Calculated properties

Q: What does DFT-r2SCAN give for Ru3Si in P4/mmm?
A: The cell volume is 51.97 Å³ and the number of formula units Z is 1.

Task: estimate the DFT-r2SCAN result for TiNa2Te3O12 in C2/m.
Answer: cell volume 517.0 Å³ and number of atoms in the cell 36